With r²SCAN, we obtain for a (110)-oriented HfTaRe surface [Imma] a γ_surf of 3.2 J/m².
Calculations on a (100)-oriented Cu2SiS3 surface [Cmc21] with r²SCAN yield a γ_surf of 0.3 J/m².